DFT results

compound, space group, case, functional, result
Ce4MoO10, R-3m, -, r²SCAN+U, Mo-site V_zz -10.5 ×10²¹ V/m²; EFG asymmetry parameter η at the Mo site 0.00; size of the Mo NMR quadrupolar coupling C_Q 5.60 MHz; highest ν_NQR(Mo) 1.68 MHz
MoO2-type technetium dioxide, -, for T = 300 K, DFT (r2SCAN), size of cubic forces relative to harmonic forces in per cent for classical thermal motion 13; four-phonon percentage of the total scattering rate of heat-carrying phonons 2; 100 × κ_C/(κ_P + κ_C) 1
CoBiS₂, R3̄m, -, DFT (r2SCAN), Bi-site V_zz 60.8 ×10²¹ V/m²; EFG asymmetry parameter η at the Bi site 0.00; size of the Bi NMR quadrupolar coupling C_Q 621 MHz; highest ν_NQR(Bi) 103 MHz; Co-site V_zz 2.57 ×10²¹ V/m²; EFG asymmetry parameter η at the Co site 0.00
NbW3Mo8, Cmmm, -, DFT (r2SCAN), Nb 4d partial density of states at the Fermi level per eV per Nb atom 0.40; W 5d partial density of states at the Fermi level per eV per W atom 0.35; Mo 4d partial density of states at the Fermi level per eV per Mo atom 0.42
BiLa₆SbS₆, Cm, -, DFT (r2SCAN), mass per unit volume 4.745 g/cm^3; nearest-neighbor distance averaged over all atoms 2.921 Å; cell length a 15.32 Å; length of lattice vector b 4.478 Å; lattice parameter c 15.04 Å; β (conventional cell) 113.1 degrees
Mn8Sn2B3, Pmmn, -, DFT (r2SCAN), computed VBM–CBM gap 0.00 eV
SnK₃F₇, Cm, -, DFT (r2SCAN), Sn-site V_zz 2.56 ×10²¹ V/m²; EFG asymmetry parameter η at the Sn site 0.74
Pt₄La₃Ca₃, Amm2, -, DFT (r2SCAN), second-order elastic constant C11 97.9 GPa; second-order elastic constant C12 55.1 GPa; second-order elastic constant C13 53.7 GPa; second-order elastic constant C22 94.1 GPa; second-order elastic constant C23 44.6 GPa; second-order elastic constant C33 88.1 GPa